Q: What does r²SCAN give for NbRu3Ge2 in P4/mmm?
A: The distance to the convex hull is 113 meV per atom, the cohesive energy is 5.77 eV per atom, the DOS(EF) is 0.56 per eV per atom, the Sommerfeld parameter γ from the bare DOS at EF is 7.98 mJ/(mol K²) and the density ρ is 10.48 g/cc.

Q: What does r2SCAN+rVV10 give for ZrAlOx glass (Zr:Al = 90:10) (remark: a learned potential made the glass)?
A: The vibrational entropy at 300 K is 2.20 k_B per atom and the zero-point energy is 70.1 meV per atom.

Q: What does PBEsol+DMFT give for TiTlBr6 in R-3 (on the lattice of TiInBr6)?
A: The coefficient of the T-linear term in the electronic heat capacity is 7.960 mJ/(mol K²).

Task: estimate the r2SCAN+rVV10 result for K2Pd2USe4 in C2/m.
Answer: distance to the convex hull 38 meV per atom, cohesive energy 4.19 eV per atom, DOS(EF) 0.32 per eV per atom, Sommerfeld parameter γ from the bare DOS at EF 6.75 mJ/(mol K²), density ρ 6.30 g/cc and DFT+SOC formation energy -1.131 eV per atom